Formula  Symmetry  System  Functional  Result
Y<sub>4</sub>Ta<sub>2</sub>Ga<sub>3</sub>C<sub>3</sub>  C2/c  -  r2SCAN  convex hull distance ΔE<sub>hull</sub> 46 meV atom⁻¹; cohesive energy 5.98 eV per atom; N(E<sub>F</sub>) 0.28 per eV per atom; unrenormalised electronic heat capacity coefficient 7.9 mJ/(mol K²); ρ 7.39 g/cc; ΔE<sub>f</sub> with SOC -0.670 eV per atom
BaIrAuGa<sub>2</sub>  P4/mmm  -  r2SCAN  convex hull distance ΔE<sub>hull</sub> 88 meV atom⁻¹; cohesive energy 4.23 eV per atom; N(E<sub>F</sub>) 0.30 per eV per atom; unrenormalised electronic heat capacity coefficient 3.55 mJ/(mol K²); ρ 9.09 g/cc; ΔE<sub>f</sub> with SOC -0.572 eV per atom
CoRh9Ir2  P4/mmm  -  r2SCAN  convex hull distance ΔE<sub>hull</sub> 22 meV atom⁻¹; cohesive energy 5.66 eV per atom; N(E<sub>F</sub>) 0.99 per eV per atom; unrenormalised electronic heat capacity coefficient 28.0 mJ/(mol K²); ρ 13.9 g/cc; ΔE<sub>f</sub> with SOC -0.003 eV per atom
V<sub>3</sub>S<sub>2</sub>Se<sub>4</sub>  P3m1  -  PBEsol+DMFT  electronic specific heat coefficient C<sub>el</sub>/T 42.552 mJ/(mol K²)
LaBiO<sub>4</sub>  P2<sub>1</sub>/c  -  r2SCAN  entropy of lattice vibrations at 50 K 12.0 J/(mol K); entropy of lattice vibrations at 100 K 40.2 J/(mol K); entropy of lattice vibrations at 200 K 96.0 J/(mol K); entropy of lattice vibrations at 298 K 141.0 J/(mol K); entropy of lattice vibrations at 600 K 234.6 J/(mol K); entropy of lattice vibrations at 1000 K 308.4 J/(mol K)
SrCu<sub>3</sub>Ga<sub>2</sub>  Cmcm  -  r2SCAN  convex hull distance ΔE<sub>hull</sub> 43 meV atom⁻¹; cohesive energy 3.45 eV per atom; N(E<sub>F</sub>) 0.42 per eV per atom; unrenormalised electronic heat capacity coefficient 5.94 mJ/(mol K²); ρ 6.59 g/cc
BaAg<sub>5</sub>S<sub>4</sub>  P-1  -  r2SCAN+rVV10  convex hull distance ΔE<sub>hull</sub> 122 meV atom⁻¹; cohesive energy 3.52 eV per atom; N(E<sub>F</sub>) 0.44 per eV per atom; unrenormalised electronic heat capacity coefficient 10.5 mJ/(mol K²); ρ 5.37 g/cc
BaYTe₂  R3m  -  r2SCAN+rVV10  convex hull distance ΔE<sub>hull</sub> 74 meV atom⁻¹; cohesive energy 4.67 eV per atom; N(E<sub>F</sub>) 0.67 per eV per atom; unrenormalised electronic heat capacity coefficient 6.32 mJ/(mol K²); ρ 5.72 g/cc; ΔE<sub>f</sub> with SOC -1.764 eV per atom
La<sub>12</sub>Mn<sub>5</sub>C<sub>15</sub>  P-62m  -  r2SCAN  convex hull distance ΔE<sub>hull</sub> 16 meV atom⁻¹; cohesive energy 5.85 eV per atom; N(E<sub>F</sub>) 0.20 per eV per atom; unrenormalised electronic heat capacity coefficient 15.4 mJ/(mol K²); ρ 6.20 g/cc
Sr<sub>2</sub>Ir<sub>5</sub>Si<sub>4</sub>  Fmmm  -  r2SCAN  convex hull distance ΔE<sub>hull</sub> 49 meV atom⁻¹; cohesive energy 6.11 eV per atom; N(E<sub>F</sub>) 0.39 per eV per atom; unrenormalised electronic heat capacity coefficient 10.2 mJ/(mol K²); ρ 10.47 g/cc; ΔE<sub>f</sub> with SOC -0.822 eV per atom
La<sub>2</sub>Co<sub>2</sub>Ag  Cmmm  -  r2SCAN  convex hull distance ΔE<sub>hull</sub> 49 meV atom⁻¹; cohesive energy 4.12 eV per atom; N(E<sub>F</sub>) 0.54 per eV per atom; unrenormalised electronic heat capacity coefficient 6.35 mJ/(mol K²); ρ 7.36 g/cc
TaNbW<sub>4</sub>(11-20) slab  P-3m1  4.5 Å thick layer  PBEsol+DMFT  electronic specific heat coefficient C<sub>el</sub>/T 13.224 mJ/(mol K²)